Simulation summary

Q: What does r²SCAN+rVV10 give for SiPF (space group P3m1)?
A: The hole mass (in the ab plane) is 0.91 m_e and the hole mass (along c) is 3.2 m_e.

Q: What does r2SCAN give for MnNiRuZn (space group P4mm)?
A: The site moments (Mn) is 3.34 μB, the site moments (Ni) is 0.65 μB and the site moments (Ru) is -0.46 μB.

Task: estimate the PBEsol result for indium sesquioxide (space group R-3) ([11-20]–[1-100] shear strain: +2.25%).
Answer: lowest optical phonon at the zone centre (negative if imaginary) 107.3 cm⁻¹

Task: estimate the r2SCAN result for MgZn2F6 (space group P42/mnm) (at T = 300 K).
Answer: lattice thermal conductivity 7.4 W/(m K), isotopically pure lattice thermal conductivity 7.5 W/(m K), lattice thermal conductivity in 100 nm grains 5.6 W/(m K), lattice thermal diffusivity 2.4 mm²/s, isochoric heat capacity 3.10 MJ/(m³ K) and heat capacity weighted anharmonic linewidth percent of frequency 2.6

Q: What does r²SCAN+D3(BJ)-ATM give for Cd2ZrO4 (space group Pbam) (remark: doubtful)?
A: The hole mass (harmonic mean over directions) is 1.179 m_e.

Q: What does r²SCAN with the coupling to phonons give for Li2NiCuH6 (space group Fm-3m) (spin-orbit: if heavy)?
A: The Sommerfeld coefficient γ in r2SCAN, with any correction for spin-orbit coupling is 4.78 mJ/(mol K²).

Q: What does r2SCAN give for CdZr3N4 (space group I4/mmm)?
A: The formation energy is -1.36 eV per atom.

Q: What does r2SCAN give for SrCaPt (space group Pnma)?
A: The formation energy is -0.78 eV per atom.